{"compound": "TbZnB₅O₁₀", "space_group": "P2₁/c, monoclinic", "method": "r2SCAN meta-GGA", "electrons per atom (filled shells, O 2p)": 4.9, "band centre from the valence band top (filled shells, O 2p) [eV]": -3.10}
{"compound": "Ti₂₃.₇Mg₁₄.₅O₆₁.₈ glass", "method": "r²SCAN+rVV10", "remark": "a learned potential made the glass", "density [g/cm³]": 3.71}
{"compound": "IrRh7", "space_group": "Fm-3m", "method": "r²SCAN+rVV10", "formation energy [eV/atom]": -0.01}
{"compound": "CoPS", "space_group": "P213", "method": "r2SCAN meta-GGA", "electron density of states mass [m_e]": 9.4, "effective density of conduction states at 300 K [per cm³]": 7.3e+20, "distance to the next conduction band [eV]": 0.00, "hole mass [m_e]": 0.55, "hole density of states mass [m_e]": 2.9, "effective density of valence states at 300 K [per cm³]": 1.2e+20}
{"compound": "orthorhombic palladium diselenide", "method": "r²SCAN+SOC", "remark": "The undoped crystal's own electrons and holes change the coefficient by 10 μV/K or more up to 10²⁰ per cm³ at 300 K, up to 10²⁰ at 600 K and up to 10²⁰ at 900 K, and the second set's often at heavier doping and lower temperature too. Those values, of which some even have their sign reversed, hang on the overlap, and on giving electrons and holes the same relaxation time. r2SCAN can close a real gap. HSE06 gives these bands a gap of 0.57 eV", "undoped Seebeck coefficient (c, 300 K) [μV/K]": 108, "undoped Seebeck coefficient (c, 600 K) [μV/K]": 109, "undoped Seebeck coefficient (c, 900 K) [μV/K]": 106}
{"compound": "Zn₃CuSe₄", "space_group": "P4̄3m, cubic", "method": "DFT (PBEsol)", "longitudinal speed of sound in a polycrystal [km/s]": 4.149, "transverse speed of sound in a polycrystal [km/s]": 1.941, "elastic Debye temperature [K]": 233.1}
{"compound": "BaCuSeF(101) surface", "space_group": "P4/nmm, tetragonal", "system": "Se-terminated, with CuF beneath", "method": "r2SCAN meta-GGA", "outer atoms move out from slab middle (Se) [Å]": -0.10}
{"compound": "Nb4ZnInC2", "space_group": "P-6m2", "method": "r2SCAN meta-GGA", "shear modulus [GPa]": 104, "Young's modulus [GPa]": 258, "Poisson ratio": 0.25, "density [g/cm³]": 7.87, "hydrostatic bulk modulus [GPa]": 169, "universal anisotropy index": 0.07}
{"compound": "YInTe₃", "space_group": "Ama2, orthorhombic", "method": "r²SCAN+rVV10 shifted to the HSE06 gap", "calculated onset above band gap [eV]": 0.46, "onset of direct absorption at 10 per μm [eV]": 2.39, "direct absorption at 589 nm [per μm]": 4.1, "efficiency of an ideal solar cell 0.5 μm thick by direct absorption [%]": 20.1}
{"compound": "Co₄SiGe", "space_group": "Imma, orthorhombic", "method": "r2SCAN meta-GGA", "formation energy [eV/atom]": -0.06}
{"compound": "HfZrO", "space_group": "P21/c", "method": "r2SCAN meta-GGA", "nearest neighbours (Hf–O) [Å]": 2.25, "nearest neighbours (Zr–O) [Å]": 2.30}
{"compound": "CrIr₃(111) surface", "space_group": "Pm3̄m, cubic", "system": "6.5 Å film", "method": "DFT (PBEsol)", "remark": "doubtful", "mean distance to the nearest neighbour [Å]": 2.605, "distance between the film's outermost nuclei [Å]": 4.234, "shortest distance between two atoms [Å]": 2.594}
{"compound": "CoAuCuBi₃", "space_group": "P3̄m1, trigonal", "method": "MACE-MPA-0 (machine-learned potential)", "formation energy [eV/atom]": 0.08}
{"compound": "TlI-type silver(I) chloride", "experiment": "AgCl (Fm-3m): bulk modulus 42 GPa (300 K, isothermal, from elastic constants)", "method": "r2SCAN meta-GGA", "gap slope with pressure [meV/GPa]": 25.8, "calculated gap slope with log volume [eV]": -1.16, "calculated least direct gap slope with log volume [eV]": 1.23, "hydrostatic bulk modulus [GPa]": 44.8}
{"compound": "Mn2Au10AlIn", "space_group": "I4/mmm", "system": "spins ferromagnetic", "method": "DFT (PBEsol)", "formation energy [eV/atom]": -0.05}
{"compound": "In₃AlO₆", "space_group": "R3̄, rhombohedral", "system": "at 300 K", "method": "r2SCAN meta-GGA", "lattice thermal conductivity (a) [W/(m K)]": 14, "lattice thermal conductivity (b) [W/(m K)]": 14, "lattice thermal conductivity (c) [W/(m K)]": 11}